Simulation summary

[r²SCAN] Cu2RhFe [I-4m2, tetragonal]: cell volume (Z = 2) = 98.96 Å³, volume per atom = 12.37 Å³
[Stillinger-Weber (force field)] Cd2SSe [R3m]: cell volume (hexagonal axes) = 1259 Å³, number of formula units Z = 12, volume per atom = 26.23 Å³
[LDA] AlGaNP [R3m, rhombohedral]: cell volume (hexagonal axes) = 181.1 Å³, number of atoms in the cell = 12, volume per atom = 15.09 Å³
[r²SCAN+U] MnSrO3 [R-3m, rhombohedral]: cell volume (hexagonal axes, 45 atoms) = 533.7 Å³, volume per atom = 11.86 Å³
[SevenNet-0 (machine-learned potential)] Al3CoNbTi [Amm2, orthorhombic] (remark: doubtful: it relaxed to a cell whose proportions differ from the given one's by over 8%): cell volume = 179.6 Å³, number of atoms in the cell = 12
[PBE+D3(BJ)] MoWSe4 [Pmma, orthorhombic]: cell volume = 237.7 Å³, number of atoms in the cell = 12
[PET-OMat-S (machine-learned potential)] Ga2AgAsSeS [C2221, orthorhombic]: cell volume (Z = 4) = 575.5 Å³
[rVV10] NbPt3S8 [P-3m1]: cell volume = 239.9 Å³, number of atoms in the cell = 12, volume per atom = 19.99 Å³
[r²SCAN+rVV10] PtMnTe4 [C2/m, monoclinic]: cell volume (Z = 2) = 308.8 Å³
[SevenNet-0 (machine-learned potential)] RuMo3V4 [P4/mmm, tetragonal]: cell volume (Z = 1) = 113.9 Å³
[r²SCAN] CrN [Imm2, orthorhombic]: cell volume (Z = 18) = 385.2 Å³
[PET-OMat-S (machine-learned potential)] PbMg2S3 [P-3m1, trigonal]: cell volume (6 atoms) = 124.7 Å³
[r²SCAN+SOC] Ca2Cu2SbAs [Imma]: cell volume = 509.1 Å³, number of formula units Z = 4
[PET-MAD-S 1.6 (machine-learned potential)] SnZnCa [C2/m, monoclinic]: cell volume (12 atoms) = 285.6 Å³
[r²SCAN+U] quadruple perovskite TmCu3Mn4O12 [Im-3]: cell volume = 379.6 Å³, number of atoms in the cell = 40
[OFR2] AlMo5 [C2/m, monoclinic]: cell volume = 183.4 Å³, number of formula units Z = 2, volume per atom = 15.28 Å³
[r²SCAN] SrZn2P2 [P-3m1]: cell volume = 102.4 Å³, number of formula units Z = 1
[r²SCAN+rVV10] C12H10O4PbS2 [C2/c, monoclinic]: cell volume (Z = 4) = 1281 Å³
[r²SCAN] Ca6P3N [R3, rhombohedral]: cell volume (hexagonal axes) = 756.9 Å³, number of atoms in the cell = 30
[r²SCAN+U] V2MoO5 [P21/c]: cell volume = 340.5 Å³, number of formula units Z = 4
[MACE-MPA-0 (machine-learned potential)] ZrO2 [P42/nmc]: cell volume (Z = 2) = 70.57 Å³
[CHGNet 0.3.0 (machine-learned potential)] zinc-blende ZnS [F-43m, cubic]: cell volume (8 atoms) = 161.7 Å³
[r²SCAN] Ir2Zr12Te3Se [P-6, hexagonal]: cell volume (18 atoms) = 384.7 Å³
[r²SCAN+rVV10] Rh4Zr4Zn3Mg [I4mm, tetragonal]: cell volume (24 atoms) = 395.8 Å³, volume per atom = 16.49 Å³
[r²SCAN] NiCoFeTa [Pmmm, orthorhombic]: cell volume = 48.64 Å³, number of formula units Z = 1
[PBEsol] LiKTe2 [P63/mmc, hexagonal]: cell volume = 272.3 Å³, number of atoms in the cell = 8, volume per atom = 34.04 Å³
[PBE+U] magnetoplumbite-type Fe12BaO19: cell volume (Z = 2) = 723.2 Å³, volume per atom = 11.30 Å³
[HSE06] MoZrSi [Fmmm, orthorhombic]: cell volume = 387.6 Å³, number of formula units Z = 8
[r²SCAN+U] V2NiO6 [C2/c, monoclinic]: cell volume = 472.0 Å³, number of atoms in the cell = 36, volume per atom = 13.11 Å³
[PBEsol] rock-salt CsF [Fm-3m]: cell volume (Z = 4) = 211.5 Å³
[r²SCAN] AlIrTiLi [F-43m, cubic]: cell volume = 224.5 Å³, number of atoms in the cell = 16
[r²SCAN] SnK4SiO6 [P21/m, monoclinic] (remark: doubtful): cell volume = 379.2 Å³, number of formula units Z = 2, volume per atom = 15.80 Å³